Calculated properties

| formula | space group | functional | result |
|---|---|---|---|
| K3BSe3 | C2/c, no. 15 | r2SCAN+rVV10 | volume of the unit cell (28 atoms) 834.4 Å³; volume per atom 29.80 Å³ |
| Sc3Cu2Al | P4/mmm | PET-OMat-S (machine-learned potential) | volume of the unit cell 107.8 Å³; number of atoms in the cell 6 |